crystal & space group & system & theory & remark & result & experiment \\
\hline
CrYOTe2 & C2/m & temp. 300 K & r2SCAN meta-GGA & - & median speed (heat carriers along the best direction) 1.6 km/s; median lifetime (heat carriers along the best direction) 9.9 ps & - \\
LiLa2NbO6 & P21/c & holes & r2SCAN + SOC & - & Seebeck coefficient at 600 K (doping 1e+18 per cm³) 832 μV/K; Seebeck coefficient at 600 K (doping 1e+19 per cm³) 634 μV/K; Seebeck coefficient at 600 K (doping 1e+20 per cm³) 436 μV/K; Seebeck coefficient at 600 K (doping 1e+21 per cm³) 236 μV/K & - \\
HgK3O & P21/m & - & r2SCAN+rVV10 & - & nearest neighbours (K–O) 2.52 Å; nearest neighbours (Hg–Hg) 2.92 Å & - \\
ordered Mg0.5Hg0.5SiP2 & I-4 & selenium interstitial defect (Se_i) & r2SCAN, against HSE06's band edges & - & defect's donor level, below the conduction-band bottom 1.39 eV; defect's deepest level, from the nearer band edge 0.81 eV & - \\
Ti3Se5Te & P3m1 & - & vdW-DF-cx & - & density of states within about 0.2 eV of the Fermi level 0.346 states/eV per atom & - \\
C2/m Al2O3(100) on top of Im-3m Ta(110) & - & - & r2SCAN+rVV10 & an idealized interface; this method failed its lab check & inverse interface capacitance with relaxed ions -0.8 m²/F; added equivalent oxide thickness with relaxed ions -0.3 Å & - \\
InPdCa & Pnma & - & r2SCAN meta-GGA & - & theoretical band gap 0.00 eV & - \\
Ba2GdInS5 & Cmc21 & - & r2SCAN+rVV10 & - & mean Bader charge (Ba) 1.49 e; mean Bader charge (Gd) 1.91 e; mean Bader charge (In) 1.30 e; mean Bader charge (S) -1.24 e & - \\
Ca5Sb3F & I4/mcm & temp. 300 K & r2SCAN+rVV10 & - & median free path (heat carriers) 11 nm; median speed (heat carriers) 2.2 km/s; median lifetime (heat carriers) 4.7 ps & - \\
Nb4CsBr11 & Pmma & bromine-site selenium (Se_Br), Wyckoff 4j, x = 0.09, y = 0.5, z = 0.22 & r2SCAN+rVV10 with HSE06 band edges & - & emission width at 300 K (hole capture at charge -1) 0.29 eV & - \\
NaCl-type GaTe & - & - & DFT (PBEsol) & - & density 6.700 g/cm³; mean distance to the nearest neighbour 2.903 Å; lattice constant a 5.805 Å; mean distance from the Ga site to its 6 nearest neighbours 2.903 Å & GaTe (monoclinic, C2/m): density 5.44 g/cm³ \\
La3ReO8 & Cmcm & electrons & HSE06 + SOC & - & Seebeck coefficient at 900 K (doping 1e+18 per cm³) -771 μV/K; Seebeck coefficient at 900 K (doping 1e+19 per cm³) -572 μV/K; Seebeck coefficient at 900 K (doping 1e+20 per cm³) -374 μV/K; Seebeck coefficient at 900 K (doping 1e+21 per cm³) -178 μV/K & - \\
Y6Ge2BiTe3 & C2/m & - & r2SCAN+rVV10 & - & reflectance (450 nm) 35 %; reflectance (550 nm) 35 %; reflectance (633 nm) 38 %; reflectance (650 nm) 39 % & - \\
GaMn2C MAX phase & P63/mmc & - & HSE06 hybrid DFT & without LO-TO splitting & top optical phonon 572 cm⁻¹ & - \\
Sr2MnO3F & P4/nmm & - & r2SCAN+U & - & shear modulus 59.9 GPa; Young's modulus 153 GPa; Poisson ratio 0.28; density 5.11 g/cm³; hydrostatic bulk modulus 115 GPa; universal anisotropy index 0.37 & - \\
ZrHf2S & Cmcm & - & r2SCAN meta-GGA & - & colour CIELAB (L*) 79; colour CIELAB (a*) 0.00; colour CIELAB (b*) 6; colour CIELAB (C*) 6 & - \\
ZnBa2SbN & P21/m & temp. 300 K & r2SCAN+rVV10 & - & frequency below which heat is carried (50%) 41 cm-1; frequency below which heat is carried (90%) 92 cm-1 & - \\
spinel CdDy2S4 & - & temp. 300 K & r2SCAN+rVV10 & - & frequency below which heat is carried (50%) 27 cm-1; frequency below which heat is carried (90%) 94 cm-1 & - \\
Sn2CdPbS4 & I4/mmm & - & SCAN & - & theoretical band gap 0.00 eV & - \\
W4PCl11 & P1 & - & r2SCAN+U+rVV10 & - & exfoliation energy 11.8 meV/Å²; exfoliation energy 46 meV/atom; layer step in vacuum level 0.01 eV; layer thickness between outermost nuclei 5.31 Å & - \\
hexagonal Na3P & P63/mmc & - & DFT (PBEsol) & - & elastic constant C33 63.65 GPa; elastic constant C44 11.55 GPa; Poisson's ratio (Hill average) 0.251; longitudinal speed of sound in a polycrystal 5.137 km/s; transverse speed of sound in a polycrystal 2.963 km/s; elastic Debye temperature 345.0 K & - \\
Al3Zr12Hf & P4/mmm & - & r2SCAN meta-GGA & - & density 6.52 g/cm³; energy above competing phases 34 meV/atom; cohesive energy 5.54 eV/atom; states at Fermi level 0.96 per eV per atom & - \\
GaRhSr4 & C2/c & - & r2SCAN meta-GGA & - & field gradient Vzz (Rh) -8.39 ×10²¹ V/m²; field gradient Vzz (Ga) 6.60 ×10²¹ V/m²; field gradient's asymmetry (Ga) 0.68; quadrupole coupling size (Ga) 27.3 MHz; highest NQR line (Ga) 14.7 MHz & - \\
V4Os & P42/m & - & r2SCAN meta-GGA & - & mean energy of a set of vacancies 3.14 eV & - \\
Al3Ga2Y2 & C2/m & - & r2SCAN meta-GGA & - & energy of formation -0.54 eV per atom & - \\
MnCuKTe3 & P21/m & - & r2SCAN+rVV10 & - & field gradient Vzz (K) -0.72 ×10²¹ V/m²; field gradient's asymmetry (K) 0.30; quadrupole coupling size (K) 1.05 MHz; highest NQR line (K) 0.534 MHz; field gradient Vzz (Cu) 1.46 ×10²¹ V/m²; field gradient's asymmetry (Cu) 0.64 & - \\
NH4B3O5 & C2/c & - & r2SCAN meta-GGA & - & energy of formation -1.76 eV per atom & - \\
Cr(110) on Pb-ended PbTiO3(100) (tetragonal perovskite structure) & - & - & r2SCAN+rVV10 & the interface didn't stay intact; this method failed a lab check: a work of adhesion's change between two substrates & work of separation 1.31 J/m²; work of adhesion (at most twice the metal's surface energy) 1.31 J/m²; contact angle 126 degrees & - \\
GeS2 & I-42d & germanium-site iridium (Ir_Ge), 6.25% Ir doping & r2SCAN meta-GGA & - & net spin moment of the cell 1 μB; largest spin moment on one atom 0.403 μB & - \\
NbTi5C3 & P31m & - & r2SCAN meta-GGA & - & lowest optical phonon at the zone centre (negative if imaginary) 197.7 cm⁻¹ & - \\
low carnegieite (AlNaSiO4) & - & hydrogen interstitial defect (H_i) & r2SCAN with HSE06 band edges & - & zero phonon line (hole capture at charge -1) 4.36 eV; relaxation energy (hole capture at charge -1) 2.47 eV; emission peak if radiative (hole capture at charge -1) 1.89 eV; emission width at 300 K (hole capture at charge -1) 0.98 eV & - \\
cubic TiSrO3 & - & strontium-site lanthanum (La_Sr) & HSE06 hybrid DFT & further charges may be stable; The perfect crystal gains by a distortion that a defect or a carrier set off in another calculation, so it is probably unstable at 0 K, and these numbers are for the undistorted form & transition level above valence band (+1/0) 3.34 eV; transition level below conduction band (+1/0) 0.00 eV & - \\